Calculated properties

## C7H7IO2 [P21, no. 4]
r2SCAN+rVV10 results
principal EFG component Vzz at the I site: 108 ×10²¹ V/m²
EFG asymmetry (I): 0.17
I quadrupolar coupling magnitude: 1793 MHz
I NQR frequency ν_NQR (highest line): 535 MHz

## Al2RhMn [P4/mmm, no. 123]
r²SCAN results
principal EFG component Vzz at the Al site: 0.41 ×10²¹ V/m²
EFG asymmetry (Al): 0.80
Al quadrupolar coupling magnitude: 1.46 MHz
Al NQR frequency ν_NQR (highest line): 0.398 MHz

## CsEuFeO3 [Cmcm]
r2SCAN+U results
principal EFG component Vzz at the Cs site: -6.38 ×10²¹ V/m²
EFG asymmetry (Cs): 0.57
Cs quadrupolar coupling magnitude: 0.529 MHz
Cs NQR frequency ν_NQR (highest line): 0.109 MHz
principal EFG component Vzz at the Fe site: -12.2 ×10²¹ V/m²
EFG asymmetry (Fe): 0.00

## Rh6MgGeAs3 [P-6m2, no. 187]
r²SCAN results
principal EFG component Vzz at the Mg site: 0.05 ×10²¹ V/m²
EFG asymmetry (Mg): 0.00
Mg quadrupolar coupling magnitude: 0.219 MHz
Mg NQR frequency ν_NQR (highest line): 0.066 MHz
principal EFG component Vzz at the Ge site: -0.49 ×10²¹ V/m²
EFG asymmetry (Ge): 0.00

## Ga8Pt6Ge [R-3, no. 148]
r²SCAN results
principal EFG component Vzz at the Ge site: 14.7 ×10²¹ V/m²
EFG asymmetry (Ge): 0.00
Ge quadrupolar coupling magnitude: 69.7 MHz
Ge NQR frequency ν_NQR (highest line): 11.6 MHz

## lithium thioantimonate [I-42m, no. 121]
r²SCAN results
principal EFG component Vzz at the Sb site: 0.187 ×10²¹ V/m²
EFG asymmetry (Sb): 0.00
Sb quadrupolar coupling magnitude: 2.46 MHz
Sb NQR frequency ν_NQR (highest line): 0.737 MHz
principal EFG component Vzz at the S site: 20.5 ×10²¹ V/m²
EFG asymmetry (S): 0.05

## AuMg4Ba2Ge3 [P-4m2, no. 115]
r²SCAN results
principal EFG component Vzz at the Ba site: -3.86 ×10²¹ V/m²
EFG asymmetry (Ba): 0.58
Ba quadrupolar coupling magnitude: 22.0 MHz
Ba NQR frequency ν_NQR (highest line): 11.6 MHz

## YCaTlCl6 [P-31c, no. 163]
r2SCAN+rVV10 results
principal EFG component Vzz at the Tl site: 0.76 ×10²¹ V/m²
EFG asymmetry (Tl): 0.00
principal EFG component Vzz at the Ca site: 0.35 ×10²¹ V/m²
EFG asymmetry (Ca): 0.00
Ca quadrupolar coupling magnitude: 0.350 MHz
Ca NQR frequency ν_NQR (highest line): 0.075 MHz